Simulation summary

With DFT (PBEsol), we obtain for Hf3VFe8 (R3m, no. 160) (remark: doubtful) a unit-cell volume (hexagonal axes) of 470.8 Å³ and a number of atoms in the cell of 36.
Calculations on Sn5PbCd2Se2Te6 (Fmmm) with DFT (PBEsol) yield a unit-cell volume (64 atoms) of 1851 Å³.
Calculations on Pd2Au5AgHg (P1, no. 1) with DFT (PBEsol) yield a unit-cell volume (9 atoms) of 150.1 Å³ and a volume per atom of 16.68 Å³.
With EAM (force field), we obtain for MoAl5 (P6_322, no. 182) a unit-cell volume (12 atoms) of 204.5 Å³.
Calculations on Sr2PtZn (R3m, no. 160) with OFR2 yield a unit-cell volume (hexagonal axes, 12 atoms) of 386.9 Å³.
With PET-OMAD-S (machine-learned potential), we obtain for AlB2P2As (P3m1, no. 156) a unit-cell volume (Z = 1) of 90.08 Å³.
With rev-vdW-DF2, we obtain for Ti3GeC2 (P6_3/mmc, no. 194) a unit-cell volume (Z = 2) of 146.5 Å³.
Calculations on BaPtS3 (P63/mmc) with PET-OMat-S (machine-learned potential) yield a unit-cell volume (10 atoms) of 244.7 Å³.
With r2SCAN meta-GGA, we obtain for Sn4Si9C (Cm) a unit-cell volume of 607.5 Å³ and a number of atoms in the cell of 28.
Calculations on Cu2SbAsS8 (C2) with r2SCAN+D3(BJ)-ATM+SOC yield a unit-cell volume (24 atoms) of 603.4 Å³.
Calculations on Sn2BiSbS5 (Cm) with PET-OMAD-S+D3(BJ) (machine-learned potential) yield a unit-cell volume of 431.8 Å³ and a number of formula units Z of 2.
With r2SCAN meta-GGA, we obtain for Mo8FeW (P-1, no. 2) (remark: not the ground state) a unit-cell volume (10 atoms) of 153.7 Å³.